- La4ZnAl2 (R-3m, #166): DFT (PBEsol) density of states within about 0.2 eV of the Fermi energy 0.989 states/eV per atom, GH 15.83 GPa, VRH Young's modulus 42.23 GPa, C11 69.61 GPa, C12 40.18 GPa, C13 20.21 GPa